Calculated properties

[GFN1-xTB (tight binding)] bcc Nb: volume of the unit cell = 38.21 Å³, number of atoms in the cell = 2
[BEEF-vdW] CrMoIr8 (P4/m): unit cell volume (Z = 1) = 145.0 Å³, volume per atom = 14.50 Å³
[PET-OMAD-S (machine-learned potential)] HfZr4N (P-1): unit cell volume = 229.8 Å³, number of formula units Z = 2
[MACE-MPA-0 (machine-learned potential)] SnRbCsCl6 (#216): unit cell volume (36 atoms) = 1196 Å³, volume per atom = 33.23 Å³
[vdW-DF2] Na2AgRbSeS (#44): conventional cell volume = 672.2 Å³, number of atoms in the cell = 24
[r²SCAN] SnHfSc (#129): cell volume V (Z = 2) = 139.9 Å³, volume per atom = 23.31 Å³
[r2SCAN+rVV10] FrHS3 (P21): unit cell volume = 279.2 Å³, number of atoms in the cell = 10
[GGA-PBEsol] VB (#62): conventional cell volume (8 atoms) = 71.14 Å³
[r2SCAN+rVV10] Al2ZnHf (#65): cell volume V = 129.7 Å³, number of formula units Z = 2
[r²SCAN] AlWNbTi (#139): cell volume = 263.8 Å³, number of formula units Z = 4
[r²SCAN] Ga2NiSr3 (#62): unit-cell volume (24 atoms) = 717.8 Å³
[rev-vdW-DF2] 1T-VS2 (#164): unit-cell volume = 50.22 Å³, number of atoms in the cell = 3
[MS0] Sr3BaS4 (#123): cell volume V = 234.4 Å³, number of atoms in the cell = 8, volume per atom = 29.30 Å³
[HSE] AlPd2ScSr (#119): volume of the unit cell = 219.4 Å³, number of formula units Z = 2, volume per atom = 21.94 Å³
[r²SCAN] Mg3CdBe3S7 (#160): unit cell volume (hexagonal axes, 42 atoms) = 812.7 Å³, volume per atom = 19.35 Å³
[r²SCAN] Lu3CaCO3 (#47): unit cell volume = 108.6 Å³, number of formula units Z = 1